DFT results

r²SCAN+U run on potassium ferrite (KFeO2) [#19] finished: unit cell volume (Z = 4) = 249.8 Å³
PET-OMat-S (machine-learned potential) run on LaO2ScTe [#107] finished: cell volume = 194.5 Å³, number of atoms in the cell = 10
PBEsol run on Mn2Ti Laves phase finished: unit-cell volume (12 atoms) = 146.0 Å³
PET-OMAD-S (machine-learned potential) run on Mg5Se4Te [#119] finished: volume of the unit cell = 549.5 Å³, number of formula units Z = 2
AM05 run on As3Ga4P [#25] finished: cell volume = 179.4 Å³, number of formula units Z = 1, volume per atom = 22.43 Å³
PBEsol run on Ge4NiPd2Zr [#6] finished: conventional cell volume (8 atoms) = 129.4 Å³
PET-OMat-S (machine-learned potential) run on As2C2Ti3W [#156] finished: cell volume (8 atoms) = 106.7 Å³
PBE run on EuF6GdRb [#147] finished: conventional cell volume (18 atoms) = 309.6 Å³, volume per atom = 17.20 Å³
PBE run on MoSi6W2 [#21] finished: volume of the unit cell (18 atoms) = 245.6 Å³
r²SCAN run on B6MoO12 [#148] finished: unit cell volume (hexagonal axes, Z = 3) = 601.9 Å³
r²SCAN+U run on β-lithium orthovanadate finished: unit cell volume (Z = 2) = 167.7 Å³
r²SCAN run on AgAlMg [#63] finished: unit cell volume = 221.9 Å³, number of formula units Z = 4